Calculated properties

Formula	Space group	Method	Remark	Result
CaAuCuGe₂	I4̄m2	HISS+SOC	-	conventional cell volume 188.0 Å³; number of formula units Z 2
ordered CdSe₀.₂S₀.₈	I4̄m2	r2SCAN+rVV10	-	conventional cell volume 513.4 Å³; number of atoms in the cell 20
Sr₂Mg₆Sn₃	P6̄2m	PET-MAD-S 1.6 (machine-learned potential)	-	conventional cell volume 310.3 Å³; number of formula units Z 1
LaNiGa₂	Cmmm	DFT-LDA	-	conventional cell volume (16 atoms) 297.7 Å³
IrP2	P21/c	r²SCAN	-	conventional cell volume (Z = 4) 183.2 Å³; volume per atom 15.27 Å³
HfO2	Pa-3	HISS	-	conventional cell volume (12 atoms) 136.4 Å³
GaAl3N3As	P3m1	SCAN	-	conventional cell volume 104.7 Å³; number of formula units Z 1
Au₂In₃Sn	R3̄m	GGA-PBEsol	-	conventional cell volume (hexagonal axes, Z = 6) 851.1 Å³; volume per atom 23.64 Å³
MgAg₂SnSe₄	I4̄	PET-MAD-S 1.6 (machine-learned potential)	-	conventional cell volume (16 atoms) 438.3 Å³; volume per atom 27.39 Å³
InGa₅P₃As₃	Pm	MACE-MPA-0 (machine-learned potential)	-	conventional cell volume (12 atoms) 278.0 Å³
Cs₂CdGe₃S₈	P2₁2₁2₁	vdW-DF2	-	conventional cell volume (56 atoms) 1751 Å³
BiMgSbO6	P321	r2SCAN+rVV10	-	conventional cell volume (Z = 3) 323.7 Å³
zirconium nitride fluoride (ZrNF)	F4̄3m	GGA-PBEsol	-	conventional cell volume 136.6 Å³; number of atoms in the cell 12
LaInO	P4/nmm	r²SCAN	-	conventional cell volume 143.4 Å³; number of formula units Z 2
InGeSbO₆	P312	r2SCAN+rVV10	-	conventional cell volume 101.1 Å³; number of atoms in the cell 9; volume per atom 11.23 Å³
orthorhombic vanadium pentoxide	Pmmn	r2SCAN+U	-	conventional cell volume 178.8 Å³; number of atoms in the cell 14; volume per atom 12.77 Å³
CaAl₂HfO₆	R32	CHGNet 0.3.0+D3(BJ) (machine-learned potential)	-	conventional cell volume (hexagonal axes) 295.7 Å³; number of formula units Z 3; volume per atom 9.855 Å³
Y₂PCl₂F	Pmmm	PET-MAD-S 1.6 (machine-learned potential)	-	conventional cell volume (6 atoms) 152.1 Å³
DyOCl	P4/nmm	r²SCAN	-	conventional cell volume (6 atoms) 101.8 Å³
LiCaP	Pnma	r²SCAN	-	conventional cell volume (12 atoms) 228.1 Å³; volume per atom 19.01 Å³
ordered Cd₀.₅Hg₀.₅Se	R3m	GGA-PBE	-	conventional cell volume (hexagonal axes, 12 atoms) 363.9 Å³; volume per atom 30.33 Å³
Ge₄SSe₂Te	P2/m	GGA-PBEsol	-	conventional cell volume 175.6 Å³; number of formula units Z 1
Cs3P2Cl9	P-3m1	r2SCAN+rVV10	-	conventional cell volume 401.2 Å³; number of formula units Z 1
iron tetrafluoride (FeF₄)	P2₁2₁2	r²SCAN	-	conventional cell volume (10 atoms) 122.4 Å³
CaBi₂HfO₆	R3	HSE	-	conventional cell volume (hexagonal axes) 452.2 Å³; number of atoms in the cell 30
WRe2Rh3	Pmma	r²SCAN	-	conventional cell volume (12 atoms) 170.5 Å³
Y3Rh2Au	P4/mmm	HSE	-	conventional cell volume 125.8 Å³; number of formula units Z 1
half-Heusler LiCdAs	F-43m	r²SCAN	-	conventional cell volume 247.4 Å³; number of formula units Z 4; volume per atom 20.62 Å³
GaAlNSb	P3m1	GGA-PBEsol	-	conventional cell volume 74.41 Å³; number of formula units Z 1; volume per atom 18.60 Å³
WTiO₄	Cmmm	revPBE	-	conventional cell volume (12 atoms) 134.5 Å³; volume per atom 11.21 Å³
AgVO₂(IO₃)₂	Pccn	BLYP	it relaxed far from the starting structure	conventional cell volume (Z = 16) 3176 Å³; volume per atom 16.54 Å³
RhAl₅	Amm2	MACE-MPA-0 (machine-learned potential)	-	conventional cell volume (Z = 2) 180.6 Å³